We ran r2SCAN meta-GGA on orthorhombic Hf2ZrTi2N5 in Imm2, orthorhombic and found that its unit-cell volume is 218.5 Å³, its number of formula units Z is 2 and its volume per atom is 10.92 Å³.

When tetragonal MoRu3Ge2 in P4/mmm, tetragonal is calculated with HSE12s, the unit-cell volume is 81.10 Å³ and the number of formula units Z is 1.

We ran r²SCANh on orthorhombic Ba8PbZn15O24 in Fmm2, orthorhombic and found that its unit-cell volume (192 atoms) is 2611 Å³.

When tetragonal Y2AlGe2 in P4/mbm, tetragonal is calculated with r2SCAN meta-GGA, the unit-cell volume is 210.8 Å³ and the number of formula units Z is 2.

We ran r2SCAN meta-GGA on cubic Y3SnN4 in Pm-3m, cubic and found that its unit-cell volume (8 atoms) is 115.9 Å³.

We ran WC on tetragonal BaLa2Cu in P4mm, tetragonal and found that its unit-cell volume is 128.2 Å³, its number of formula units Z is 1 and its volume per atom is 32.04 Å³.

We ran DFT (PBEsol) on cubic Hf6AlSn in Pm-3, cubic and found that its unit-cell volume is 163.7 Å³ and its number of formula units Z is 1.

We ran r2SCAN meta-GGA on hexagonal Pd2Si in P6_3/mmc, hexagonal and found that its unit-cell volume (6 atoms) is 84.91 Å³.

We ran r2SCAN meta-GGA on tetragonal Co3RhSi8 in P422, tetragonal and found that its unit-cell volume (Z = 1) is 149.1 Å³ and its volume per atom is 12.42 Å³.

When tetragonal WCoPt2 in P4/mmm, tetragonal is calculated with DFT (PBEsol) (remark: not the ground state), the unit-cell volume (Z = 1) is 55.55 Å³.

When monoclinic K3Tm(PO4)2 in P2_1/m, monoclinic is calculated with r2SCAN meta-GGA, the unit-cell volume is 381.1 Å³ and the number of atoms in the cell is 28.

We ran r2SCAN meta-GGA on orthorhombic CuSiAsTe in Pmn2_1, orthorhombic and found that its unit-cell volume is 185.0 Å³ and its number of atoms in the cell is 8.